Computed values

With r2SCAN meta-GGA, we obtain for Ni3Pd (P-6m2) (remark: another spin order may be lower) a net moment of 2.68 μB per formula unit.
With r²SCAN+U, we obtain for Co<sub>2</sub>F<sub>6</sub>Fe (P4<sub>2</sub>/mnm, no. 136) a net moment of 0.00 μB per formula unit.